DFT results

Cs₃Li₂ScCl₂F₆ (space group P-3m1) by r²SCAN → net moment 0.0 μB per atom
Y₃NiAl (space group Pnma) by r²SCAN → quadrupole coupling size (Al) 3.90 MHz, highest NQR line (Al) 1.15 MHz
NbSn2PtS8 (space group P2/m) by SCAN+rVV10 (remark: doubtful: it includes the strain energy of another functional's geometry) → energy of formation -0.6 eV per atom
CsRbNaBi (space group P6₃mc) by r2SCAN+rVV10 shifted to the HSE06 gap → theoretical onset above band gap 0.27 eV, onset of direct absorption at 10 per μm 1.76 eV, direct absorption at 589 nm 30 per μm, efficiency of an ideal solar cell 0.5 μm thick by direct absorption 11.4 %
Ti₁₂AgZn₃ (space group P4/mmm) by HISS → density of states within about 0.4 eV of the Fermi level 0.824 states/eV per atom
Pm-3m FeNi3(100) on P2/c InTaO4(010) by r2SCAN+rVV10 (remark: this method failed a lab check: work of separation) → work of separation 2.02 J/m²
R-3m Bi(0001) on P63/mmc WS2(0001) by r2SCAN+rVV10 → shortest distance across 3.40 Å, interface dipole -0.36 eV
RbGe₃As₃ (space group Pnma), V_Rb defect by HSE06 → transition level above valence band (0/-1) 0.06 eV, transition level below conduction band (0/-1) 1.16 eV